{"compound": "Au6Mg2Sn", "space_group": "C2/m, monoclinic", "method": "r2SCAN meta-GGA", "average Bader volume of Mg [Å³]": 5.7, "average Bader volume of Au [Å³]": 22.0, "average Bader volume of Sn [Å³]": 19.7}
{"compound": "Pd4PtSn10", "space_group": "R-3m, rhombohedral", "method": "r2SCAN meta-GGA", "average Bader volume of Pd [Å³]": 21.0, "average Bader volume of Pt [Å³]": 24.8, "average Bader volume of Sn [Å³]": 23.1}
{"compound": "B7FeZr3", "space_group": "Cmcm, orthorhombic", "method": "r2SCAN meta-GGA", "average Bader volume of Zr [Å³]": 12.3, "average Bader volume of Fe [Å³]": 9.3, "average Bader volume of B [Å³]": 9.1}
{"compound": "ClMoO3", "space_group": "P1, triclinic", "method": "r2SCAN+rVV10", "average Bader volume of Mo [Å³]": 10.3, "average Bader volume of O [Å³]": 16.2, "average Bader volume of Cl [Å³]": 28.8}